Crystal	Symmetry	Case	Functional	Remark	Result
Mn2(BO3)F	Pnma	-	r2SCAN+U	-	electron effective mass along the b axis 0.40 m_0; conduction-band effective mass along c 0.50 m_0; a-axis electron effective mass 0.53 m_0
In<sub>2</sub>Al<sub>5</sub>P<sub>6</sub>As	R3m	(11-20)-plane biaxial strain: +0.75%	PBEsol	doubtful	electron effective mass m* 0.35 m_0
TaW	Imma	-	r2SCAN	-	zz component of the Ta electric-field-gradient tensor in its principal axis system -5.13 ×10²¹ V/m²; asymmetry parameter of the electric field gradient at Ta 0.01; magnitude of the Ta quadrupole coupling constant 393 MHz; highest pure quadrupole resonance frequency of tantalum 84.3 MHz; zz component of the W electric-field-gradient tensor in its principal axis system 4.33 ×10²¹ V/m²; asymmetry parameter of the electric field gradient at W 0.07
ZrSnSe4	P-3m1	(0001) surface	r2SCAN	-	surface energy γ 0.04 J m⁻²